Task: estimate the r2SCAN, from the optical spectrum result for Ba6PtCu (space group Amm2).
Answer: free-carrier plasma energy 1.71 eV

Task: estimate the r2SCAN+rVV10, from the optical spectrum result for Ga2CoLi (space group Fm-3m, cubic).
Answer: free-carrier plasma energy 5.54 eV

Task: estimate the r2SCAN, from the optical spectrum result for ZnCuSe2 (space group P3m1, trigonal).
Answer: free-carrier plasma energy 2.67 eV

Q: What does r2SCAN, from the optical spectrum give for Zr3CrSc3MgN8 (space group Pmmm, orthorhombic)?
A: The free-carrier plasma energy is 4.29 eV.